DFT results

DFT (r2SCAN) gives Y12MgFe6 [Im-3] a net magnetization of 0.44 μB/atom.
DFT-PBEsol predicts that tetragonal CrVNbN3 [I4mm] (remark: doubtful) has a net magnetization of 0.24 μB/atom.